Computed values

- Mn7CoBi4Sb4 in P-1: DFT (r2SCAN) volume of the unit cell (Z = 1) 359.4 Å³, volume per atom 22.46 Å³
- B2 TiCo in Pm-3m: SevenNet-0 (machine-learned potential) cell volume V (Z = 1) 26.43 Å³, volume per atom 13.21 Å³
- Co4Zn intermetallic in R-3m, no. 166: DFT (r2SCAN) cell volume (hexagonal axes, Z = 3) 167.8 Å³
- cubic CdSe in F-43m, no. 216: rSCAN unit cell volume 229.5 Å³, number of formula units Z 4, volume per atom 28.69 Å³
- palladium chloride (PdCl2) in Pnnm, no. 58: DFT (r2SCAN) unit cell volume (6 atoms) 156.1 Å³, volume per atom 26.01 Å³
- ordered Sn0.25Ge0.75S in Cmmm, no. 65: DFT (PBE) conventional cell volume 338.9 Å³, number of atoms in the cell 16
- Hf3SiO8 in I-42m: DFT (r2SCAN) unit cell volume (24 atoms) 253.3 Å³
- MgScCu4 intermetallic in F-43m, no. 216: MS-B86bl unit-cell volume 346.9 Å³, number of formula units Z 4, volume per atom 14.45 Å³
- Li2CdSiS4 in Pmn21: DFT (r2SCAN) volume of the conventional unit cell (Z = 2) 330.6 Å³
- MgZr2Al in P4/mmm: rVV10 unit cell volume 82.36 Å³, number of atoms in the cell 4
- Ni2RhIr2 intermetallic in Immm, no. 71: DFT (r2SCAN) cell volume V (Z = 2) 127.9 Å³
- lithium bismuth niobium oxide (Li2BiNbO6) in R3, no. 146: MACE-MPA-0 (machine-learned potential) unit cell volume (hexagonal axes, Z = 3) 350.1 Å³
- lithium aluminum oxide (LiAlO2) in P3m1, no. 156: DFT (LDA) unit-cell volume 37.63 Å³, number of formula units Z 1
- AlInAsSb in R3m, no. 160: DFT (r2SCAN) unit-cell volume (hexagonal axes) 346.9 Å³, number of formula units Z 3, volume per atom 28.91 Å³
- copper mercury rhenium oxide (CuHgReO4) in F-43m, no. 216: DFT (r2SCAN) unit cell volume (28 atoms) 620.2 Å³, volume per atom 22.15 Å³
- Si7P3H13 in R3, no. 146: DFT (r2SCAN) cell volume V (hexagonal axes, Z = 3) 1601 Å³
- W2Ru5Al intermetallic in Amm2, no. 38: r2SCAN+rVV10 unit cell volume (Z = 2) 224.5 Å³, volume per atom 14.03 Å³
- radium platinum bromide (RaPtBr6) in R-3m, no. 166: DFT (r2SCAN) volume of the conventional unit cell (hexagonal axes, 24 atoms) 771.6 Å³
- monoclinic ZrO2: revPBE cell volume (12 atoms) 146.6 Å³
- BaCaOTe in P63mc: LC-ωPBE unit cell volume 246.2 Å³, number of atoms in the cell 8
- aluminum selenide (Al2Se3) in Cc, no. 9: DFT (r2SCAN) conventional cell volume 507.4 Å³, number of formula units Z 4
- La2PbSnO6 in R3: MACE-MPA-0 (machine-learned potential) unit-cell volume (hexagonal axes) 501.2 Å³, number of atoms in the cell 30
- Ba2SnTe3 in C2/c: DFT (PBEsol) cell volume V (24 atoms) 935.7 Å³, volume per atom 38.99 Å³
- Ga3Sb2N in Cc, no. 9: DFT (r2SCAN) unit cell volume 515.2 Å³, number of atoms in the cell 24
- NaAgSe in P4/nmm: DFT (PBEsol) volume of the conventional unit cell (6 atoms) 126.9 Å³, volume per atom 21.15 Å³
- SiGeO4 in Cmmm, no. 65: SevenNet-0 (machine-learned potential) volume of the conventional unit cell 106.4 Å³, number of formula units Z 2
- Ni3Pd intermetallic in Pmmn, no. 59: MEAM (force field) volume of the unit cell (Z = 2) 96.61 Å³
- AlB2-type CrB2 in P6/mmm, no. 191: revTPSS cell volume 22.68 Å³, number of atoms in the cell 3
- Sc2PtIn in P4/mmm: DFT (r2SCAN) volume of the conventional unit cell (Z = 1) 80.72 Å³
- Lu4FeZn3 intermetallic in P4/mmm, no. 123: DFT (PBEsol) unit-cell volume 153.5 Å³, number of atoms in the cell 8
- Y5GaAl4 in P4/mmm: DFT (PBEsol) volume of the conventional unit cell (10 atoms) 224.9 Å³
- lithium manganese zirconium fluoride (Li2MnZrF8) in I-4, no. 82: PBE+U cell volume V 271.9 Å³, number of atoms in the cell 24